Calculated properties

crystal & space group & method & result \\
\hline
Ga$_{2}$BP$_{3}$ & I-4m2, #119 & LDA & cell volume 202.9 Å³; number of formula units Z 2 \\
HfNb$_{2}$CrC$_{4}$ & C2/m, #12 & PBEsol & cell volume (16 atoms) 172.0 Å³; volume per atom 10.75 Å³ \\
W2MoSi6 & C222 & MACE-MPA-0 (machine-learned potential) & cell volume (18 atoms) 241.4 Å³ \\
MgZnSc$_{4}$O$_{8}$ & F-43m, #216 & MACE-MPA-0 (machine-learned potential) & cell volume 686.0 Å³; number of formula units Z 4; volume per atom 12.25 Å³ \\
TaTiSi$_{4}$ & Cm, #8 & PBEsol & cell volume (Z = 2) 184.8 Å³; volume per atom 15.40 Å³ \\
BaPdAl & Cmcm, #63 & r2SCAN & cell volume (12 atoms) 292.0 Å³; volume per atom 24.33 Å³ \\
Pb$_{3}$SO$_{4}$I$_{2}$ & Amm2, #38 & HSE06 & cell volume (20 atoms) 437.9 Å³ \\
Ba$_{4}$Ni$_{7}$PtP$_{12}$ & P-1, #2 & PET-OMat-S (machine-learned potential) & cell volume 491.7 Å³; number of formula units Z 1 \\
Ba$_{2}$AsF$_{7}$ & P2$_{1}$/c, #14 & r²SCAN+rVV10 & cell volume 659.2 Å³; number of formula units Z 4 \\
ZnInAsSe & R3m, #160 & r2SCAN & cell volume (hexagonal axes, 12 atoms) 310.0 Å³ \\
Na$_{4}$MgTe$_{2}$Cl$_{2}$ & I4/mmm, #139 & PET-MAD-S 1.6 (machine-learned potential) & cell volume (18 atoms) 456.8 Å³ \\
NdLuO$_{2}$Se & Pnnm, #58 & r2SCAN & cell volume 359.4 Å³; number of atoms in the cell 20; volume per atom 17.97 Å³ \\
Pd$_{5}$GeP & P4/mmm, #123 & r2SCAN & cell volume 104.2 Å³; number of formula units Z 1; volume per atom 14.89 Å³ \\
Be$_{4}$SiGe$_{3}$P$_{2}$Sb$_{2}$As$_{4}$ & P1, #1 & MACE-MPA-0 (machine-learned potential) & cell volume 328.4 Å³; number of formula units Z 1 \\
chalcopyrite cadmium germanium arsenide & - & SevenNet-l3i5+D3(BJ) (machine-learned potential) & cell volume 404.7 Å³; number of formula units Z 4 \\
In$_{8}$Se$_{3}$S & P3m1, #156 & PBE+D3(BJ) & cell volume 312.6 Å³; number of formula units Z 1 \\
BiSnCl$_{5}$ & Cc, #9 & r²SCAN+rVV10 & cell volume (28 atoms) 727.2 Å³ \\
LaBiSb & Cmcm & r²SCAN+D4 & cell volume 797.3 Å³; number of atoms in the cell 24; volume per atom 33.22 Å³ \\
Li$_{5}$MgB$_{5}$ & P-6m2, #187 & r2SCAN & cell volume (11 atoms) 111.5 Å³ \\
platinum & - & RPBE & cell volume 63.51 Å³; number of atoms in the cell 4 \\
Cs$_{2}$InP & Amm2, #38 & optB88-vdW & cell volume 327.5 Å³; number of formula units Z 2; volume per atom 40.94 Å³ \\
YGa6 & Pm-3m & TPSS & cell volume 202.2 Å³; number of atoms in the cell 7 \\
CoNiIrSi$_{6}$ & Imm2, #44 & r²SCAN+rVV10 & cell volume (18 atoms) 241.7 Å³ \\
WCo$_{2}$Al & Fm-3m, #225 & PBEsol & cell volume (16 atoms) 196.8 Å³ \\